formula & space group & theory & remark & Pugh ratio (K/G) & longitudinal wave speed c$_{L}$ [km/s] & sound velocity v$_{T}$ (shear mode) [km/s] & mean sound velocity v$_{m}$ [km/s] & Debye temperature [K] & minimum lattice contribution to the thermal conductivity [W/mK] \\
\hline
InSbSe & Cm & r2SCAN+rVV10 & - & 1.87 & 2.66 & 1.49 & 1.65 & 153 & 0.30 \\
SrRuAl$_{11}$ & C2/m, monoclinic & r2SCAN & metallic, and in good metals electrons carry most of the heat & 1.77 & 6.56 & 3.72 & 4.14 & 477 & 1.2 \\
USbAs & P4/nmm & r2SCAN & metallic, and in good metals electrons carry most of the heat & 1.59 & 3.84 & 2.25 & 2.49 & 254 & 0.54 \\
V2Se9 & C2/c & r2SCAN+rVV10 & - & 2.49 & 2.46 & 1.26 & 1.41 & 144 & 0.33 \\
MgNb$_{4}$VO$_{12}$ & P1, triclinic & r2SCAN+U & - & 2.21 & 6.20 & 3.29 & 3.68 & 475 & 1.3 \\
AgAlCr4Se8 & F-43m & r2SCAN & - & 2.46 & 4.66 & 2.39 & 2.68 & 287 & 0.68 \\
Sr$_{6}$GeO$_{8}$ & Fm-3m, cubic & r2SCAN & - & 1.66 & 6.04 & 3.49 & 3.88 & 451 & 1.1 \\
La$_{2}$IrSi$_{2}$ & C2/m, monoclinic & r2SCAN & metallic, and in good metals electrons carry most of the heat & 2.52 & 4.13 & 2.11 & 2.36 & 246 & 0.57 \\
CaFe$_{2}$Ge$_{2}$ & C2/m, monoclinic & r2SCAN & metallic, and in good metals electrons carry most of the heat & 1.49 & 5.19 & 3.09 & 3.42 & 395 & 0.95 \\
Fe$_{3}$Pd$_{8}$ & C2/m, monoclinic & r2SCAN & metallic, and in good metals electrons carry most of the heat & 3.04 & 4.96 & 2.37 & 2.67 & 327 & 0.92 \\
Y$_{3}$AgIn$_{2}$ & P4/mmm, tetragonal & r2SCAN & metallic, and in good metals electrons carry most of the heat & 2.07 & 4.06 & 2.20 & 2.46 & 248 & 0.54 \\
Ca$_{2}$PtIn & P4/mmm, tetragonal & r2SCAN & metallic, and in good metals electrons carry most of the heat & 2.52 & 3.37 & 1.72 & 1.92 & 197 & 0.45 \\
monoclinic barium bismuthate & C2/m, monoclinic & r2SCAN & - & 2.58 & 4.78 & 2.42 & 2.71 & 317 & 0.82 \\
Y$_{3}$S$_{4}$ & Cmmm, orthorhombic & r2SCAN & metallic, and in good metals electrons carry most of the heat & 1.52 & 5.72 & 3.39 & 3.75 & 387 & 0.83 \\
SrGa$_{4}$O$_{7}$ & C2/c, monoclinic & r2SCAN & - & 2.72 & 5.71 & 2.84 & 3.19 & 391 & 1.1 \\
Sr$_{3}$Mg$_{4}$Sn$_{4}$ & Immm, orthorhombic & r2SCAN & metallic, and in good metals electrons carry most of the heat & 1.27 & 4.39 & 2.72 & 2.99 & 292 & 0.59 \\
C$_{12}$H$_{26}$S$_{2}$ & P-1, triclinic & r2SCAN+rVV10 & - & 1.83 & 4.45 & 2.50 & 2.78 & 416 & 1.3 \\
MgRu$_{6}$Ga$_{5}$ & Immm, orthorhombic & r2SCAN & metallic, and in good metals electrons carry most of the heat & 2.05 & 5.73 & 3.11 & 3.47 & 432 & 1.2 \\
La$_{8}$CuMn$_{7}$O$_{24}$ & Pm-3m, cubic & r2SCAN+U & metallic, and in good metals electrons carry most of the heat & 2.02 & 6.77 & 3.70 & 4.12 & 539 & 1.5 \\
α-lanthanum metaborate & - & r2SCAN & - & 2.27 & 6.96 & 3.66 & 4.10 & 556 & 1.7 \\
vanadium(V) oxide & Pnma, orthorhombic & r2SCAN+rVV10 & - & 2.36 & 3.68 & 1.91 & 2.14 & 262 & 0.71 \\
Sr$_{2}$Pd$_{6}$Sb$_{3}$ & P-62m, hexagonal & r2SCAN & metallic, and in good metals electrons carry most of the heat & 3.11 & 3.82 & 1.81 & 2.04 & 217 & 0.53 \\
AgTiMoO6 & P1 & r2SCAN & - & 2.24 & 5.53 & 2.93 & 3.27 & 424 & 1.2 \\
La$_{3}$Si$_{5}$ & P-62c, hexagonal & r2SCAN & metallic, and in good metals electrons carry most of the heat & 1.40 & 5.53 & 3.34 & 3.70 & 384 & 0.83 \\